DFT results

Within DFT (r2SCAN), MgVB$_4$ (#191) is found to have a unscreened plasma energy of free electrons of 3.95 eV, a lowest plasmon of 7.40 eV, a sunlight absorbed by an opaque piece of 50 %, a daylight through a 10 nm film of 37 % and a mean interband ε2 from 800 to 2500 nm of 21.
Within DFT (r2SCAN), Co3Al3Si4 (Im-3m) is found to have a unscreened plasma energy of free electrons of 3.42 eV, a lowest plasmon of 20.37 eV, a sunlight absorbed by an opaque piece of 48 %, a daylight through a 10 nm film of 31 % and a mean interband ε2 from 800 to 2500 nm of 35.